Simulation summary

RbAs2S4 in P-1; r2SCAN+rVV10; energy separation ΔE to the next valence band 0.29 eV
Tl3LaPr2Te6 in C2/m; r2SCAN+rVV10; energy separation ΔE to the next valence band 0.86 eV
orthorhombic indium tungstate; r²SCAN; energy separation ΔE to the next valence band 0.00 eV
KPaTeO6 in P-31c; r²SCAN; energy separation ΔE to the next valence band 0.00 eV
RbKMg2H6 in P4/mmm; r²SCAN; energy separation ΔE to the next valence band 0.26 eV
GaAsO3 in Cm; r²SCAN; energy separation ΔE to the next valence band 0.84 eV
SrHgRe2O8 in C2/m; r2SCAN+rVV10; energy separation ΔE to the next valence band 1.77 eV
C5H6AgClN2O4 in P-1; r2SCAN+rVV10; energy separation ΔE to the next valence band 0.21 eV